First-principles data

- tetragonal MgGa₂SnN₄ (I4̄2m): r2SCAN meta-GGA mean on site force constant (Mg) 200 N/m, mean on site force constant (Ga) 268 N/m, mean on site force constant (Sn) 385 N/m, mean on site force constant (N) 272 N/m